Computed values

TaNbO5 (I4mm, #107)
functional: PET-OMat-S+D3(BJ) (machine-learned potential)
cell volume: 270.6 Å³
number of atoms in the cell: 14

Zn4SiGe3N8 (P1)
functional: DFT-PBE
cell volume (16 atoms): 192.7 Å³
volume per atom: 12.04 Å³

Bi2Sn2Te5 (P-3m1, #164)
functional: r²SCAN+rVV10
cell volume: 303.2 Å³
number of atoms in the cell: 9
volume per atom: 33.69 Å³

Li2SiSSe2 (Cmc2_1, #36)
functional: PET-OMAD-S (machine-learned potential)
cell volume (Z = 4): 512.9 Å³
volume per atom: 21.37 Å³

LiCaPO4 (P31c, #159)
functional: DFT-r2SCAN
cell volume (42 atoms): 485.1 Å³

CaBe2Ge2-type LaPt2Ge2
functional: DFT-PBEsol
cell volume: 190.6 Å³
number of formula units Z: 2

Li6WO6 (R-3, #148)
functional: DFT-HSE06
cell volume (hexagonal axes, 39 atoms): 369.2 Å³

Ba2Bi2Te5 (P-3m1)
functional: DFT (LDA)
cell volume: 327.8 Å³
number of atoms in the cell: 9

V2Ru (P-3m1)
functional: optB88-vdW
cell volume (6 atoms): 80.79 Å³

Ba3HfTi2O9 (Pmm2, #25)
functional: SevenNet-l3i5 (machine-learned potential)
cell volume (Z = 1): 209.1 Å³

Ge3Sn (P6_3mc, #186)
functional: DFT-PBE
cell volume: 217.1 Å³
number of formula units Z: 2
volume per atom: 27.13 Å³

Ca4H3F5 (P-43m, #215)
functional: DFT-PBEsol
cell volume (12 atoms): 158.1 Å³

PbMo6S8 (R-3, #148)
functional: DFT-r2SCAN
cell volume (hexagonal axes, Z = 3): 864.0 Å³
volume per atom: 19.20 Å³

HfWCN (R3m, #160)
functional: DFT-r2SCAN
cell volume (hexagonal axes, 12 atoms): 133.0 Å³

AgCuF6 (R-3, #148)
functional: DFT-PBE
cell volume (hexagonal axes): 339.4 Å³
number of formula units Z: 3

Cu5PdNi2 (I4/mmm)
functional: rev-vdW-DF2
cell volume: 189.6 Å³
number of formula units Z: 2

Ba3SrOs2O9 (P-3m1)
functional: DFT-r2SCAN
cell volume (15 atoms): 221.4 Å³
volume per atom: 14.76 Å³

La2Pt2O7 (Fd-3m, #227)
functional: DFT-r2SCAN
cell volume (88 atoms): 1171 Å³

L12 Ni3Ge (Pm-3m)
functional: PET-OMat-S (machine-learned potential)
cell volume (Z = 1): 45.43 Å³

3R-NbS2 (R3m)
functional: DFT (LDA)
cell volume (hexagonal axes, 9 atoms): 161.9 Å³

C4H9NO4S (Pc, #7)
functional: r²SCAN+D3(BJ)
cell volume (38 atoms): 352.2 Å³
volume per atom: 9.267 Å³

fluorite-type PtSn2 (Fm-3m, #225)
functional: DFT-HSE06
cell volume: 269.0 Å³
number of atoms in the cell: 12

LaYNi2O5 (Pm, #6)
functional: DFT-HSE06
cell volume (Z = 2): 220.4 Å³
volume per atom: 12.25 Å³

Sr2IrNi2 (Immm)
functional: DFT-r2SCAN
cell volume: 208.4 Å³
number of atoms in the cell: 10